DFT results

Compound, Space group, System, Method, Remark, Result, experiment
Ag2In2TeSe3, C2, -, DFT-r2SCAN, -, electron effective mass 0.06 electron masses, -
Ba3Pt2O7, Cc, "(1 1 0)-oriented surface, terminated by 4 O over Pt", DFT-r2SCAN, -, work function 4.8 eV, -
NaBr(110)/hexagonal ZnS(10-10) [4H polytype] junction, -, -, r2SCAN+rVV10, -, work of separation 0.371 J/m²; shortest distance across 2.51 Å; interface dipole -0.963 eV, -
RaSrNI, R-3m, (01-18)-oriented surface, r2SCAN+rVV10, -, surface energy 0.3 J/m², -
Pd12Te, P-1, -, DFT-r2SCAN, -, "electrons per atom (filled shells, Pd 4d) 9.3; band centre from the Fermi level (filled shells, Pd 4d) -2.52 eV; electrons per atom (filled shells, Te 5s) 1.7; band centre from the Fermi level (filled shells, Te 5s) -12.45 eV; electrons per atom (filled shells, Te 5p) 3.7; band centre from the Fermi level (filled shells, Te 5p) -5.37 eV", -
Pd2MnSn, Fm-3m, -, DFT-r2SCAN, -, wavelength (dip in reflectance) 520 nm; reflectance (dip in reflectance) 32 %, -
Ba2ScSbO6, Fm-3m, -, DFT-r2SCAN, -, density 6.42 g/cm³; energy above competing phases -126 meV/atom; cohesive energy 5.72 eV/atom, Ba2ScSbO6 (tetragonal): density 6.54 g/cm³
La2Rh4Sn3Sb, P-4m2, -, DFT-r2SCAN, -, interband ε2 (0.5 eV) 63; interband ε2 (0.75 eV) 43; interband ε2 (1 eV) 37; interband ε2 (1.25 eV) 23; interband ε2 (1.5 eV) 18; interband ε2 (2 eV) 13, -
ZrSeTe, P1, -, rev-vdW-DF2, -, density of states within about 0.4 eV of the Fermi level 0.251 states/eV per atom, -
Ge, -, antimony–silicon complex (Sb_Ge–Si_Ge), DFT-r2SCAN, -, binding energy (positive if they attract) (Sb_Ge(+1) + Si_Ge(0) → Sb_Ge–Si_Ge(+1)) -0.01 eV, -
CeAg2S3, Cmmm, -, DFT-r2SCAN, -, energy above hull 25 meV/atom; cohesive energy 4.17 eV/atom; density 5.44 g/cm³, -
cubic BAs, F-43m, beryllium–beryllium complex (Be_B–Be_B), DFT-HSE06, shallow levels aren't counted, highest stable charge 0 e; lowest stable charge -2 e, -